Simulation summary

Na4NiTeO6 (P-1)
functional: r²SCAN+U
Na rms displacement from equilibrium along a, ⟨u_a²⟩^(1/2), at 298 K: 0.106 Å
rms displacement of Na along the b axis at 298 K: 0.129 Å
Na c-axis RMS displacement at 298 K: 0.125 Å
Ni rms displacement from equilibrium along a, ⟨u_a²⟩^(1/2), at 298 K: 0.065 Å
rms displacement of Ni along the b axis at 298 K: 0.074 Å
Ni c-axis RMS displacement at 298 K: 0.067 Å

BaMgAsF (P4/nmm)
functional: r2SCAN meta-GGA
F c-axis RMS displacement at 298 K: 0.117 Å
rms thermal displacement of F atoms normal to the c axis at 298 K: 0.112 Å